TaP (P-6m2) by DFT (PBEsol) -> lowest optical phonon frequency at Γ (imaginary shown as negative) 346.8 cm^-1, average linear thermal expansion coefficient at 300 K 4.995 ppm/°C, mode-averaged Grüneisen parameter at T = 300 K 1.358, isobaric heat capacity Cp at T = 300 K 43.64 J/(mol K), absolute entropy at 298.15 K 48.68 J/(mol K)
NaCu3Se2 (P-3m1), element: Cu by PET-OMAD, harmonic (on a structure that the potential relaxed and DFT didn't) -> upper-to-lower edge frequency ratio of the lowest phonon band gap (machine-learning potential, 1 if no gap) 1.15, vibrational zero-point energy calculated with a machine learning force field 24.7 meV atom⁻¹, vibrational contribution to the entropy at T = 298 K (ML potential) 252.6 J/(mol K), lattice specific heat Cv at 298 K (harmonic phonons, ML potential) 142.8 J/(mol K), average vibrational frequency of Cu from a machine-learning potential 142 cm^-1, 1D u_rms (Cu, 298 K, ML potential) 0.158 Å
O3TeZn4 (P-43m) by PET-OMAD-S (machine-learned potential) -> average linear thermal expansion coefficient at 300 K 9.002 ppm/°C, mode-averaged Grüneisen parameter at T = 300 K 1.144, isobaric heat capacity Cp at T = 300 K 177.60 J/(mol K), absolute entropy at 298.15 K 233.12 J/(mol K)
Ba3Lu2O6 (R-3c), element: Lu by r2SCAN, harmonic -> ratio of the frequencies just above and just below the lowest phonon gap in r2SCAN (1 for a gapless spectrum) 1.04, phonon zero-point energy computed with the r2SCAN functional 43.5 meV atom⁻¹, r2SCAN vibrational entropy at 298 K 320 J/(mol K), mean vibration frequency of lutetium atoms with the r²SCAN meta-GGA 139 cm^-1, mean force constant of Lu (r2SCAN) 257 N/m, r2SCAN rms vibrational amplitude of Lu per Cartesian direction at 0 K 0.0301 Å
L12 Pd3Sn by DFT (PBEsol) (remark: doubtful: differences from other cells or methods may come from unequal k-meshes, smearings or other settings) -> average linear thermal expansion coefficient at 300 K 12.05 ppm/°C, mode-averaged Grüneisen parameter at T = 300 K 2.557, isobaric heat capacity Cp at T = 300 K 98.80 J/(mol K), absolute entropy at 298.15 K 151.48 J/(mol K); vs expt.: linear thermal expansion coefficient 12.8 10⁻⁶/K (293 K)
α-NaFeO2-type BiKS2 by PET-OMAD-S (machine-learned potential) -> lowest optical phonon frequency at Γ (imaginary shown as negative) 73.49 cm^-1, average linear thermal expansion coefficient at 300 K 21.26 ppm/°C, basal-plane linear expansion coefficient α⊥ at 300 K 22.19 ppm/°C, linear thermal expansion coefficient parallel to the c axis at 300 K 19.39 ppm/°C, mode-averaged Grüneisen parameter at T = 300 K 1.697, isobaric heat capacity Cp at T = 300 K 98.56 J/(mol K)
B6Ti2V (R-3m) by DFT (PBEsol) -> average linear thermal expansion coefficient at 300 K 4.903 ppm/°C, mode-averaged Grüneisen parameter at T = 300 K 1.334, isobaric heat capacity Cp at T = 300 K 133.20 J/(mol K), absolute entropy at 298.15 K 84.726 J/(mol K)
AsCsSr (P4/nmm), element: Cs by r2SCAN+rVV10, harmonic -> ratio of the frequencies just above and just below the lowest phonon gap in r2SCAN (1 for a gapless spectrum) 1, phonon zero-point energy computed with the r2SCAN functional 16.8 meV atom⁻¹, r2SCAN vibrational entropy at 298 K 150.6 J/(mol K), CV(298 K) from r2SCAN harmonic phonons 73.2 J/(mol K), mean vibration frequency of cesium atoms with the r²SCAN meta-GGA 44 cm^-1, square root of the one-axis MSD of cesium atoms at 298 K from vdW-corrected r²SCAN 0.211 Å